{"formula": "monoclinic Co2Ni2Ru", "sg": "C2/m, monoclinic", "xc": "DFT (r2SCAN)", "volume [Å³/atom]": 11.4}
{"formula": "trigonal HfO6Sn2", "sg": "P-31m, trigonal", "case": "under uniaxial strain of +2.4% in the [0001] direction", "xc": "LC-ωPBE", "volume [Å³/atom]": 12.0}
{"formula": "orthorhombic B4CoFe4Ni3", "sg": "Amm2, orthorhombic", "xc": "PET-OMat-S (machine-learned potential)", "volume [Å³/atom]": 8.9}
{"formula": "La2Rh4SnGe3", "sg": "P-4m2", "xc": "DFT (r2SCAN)", "volume [Å³/atom]": 19.3}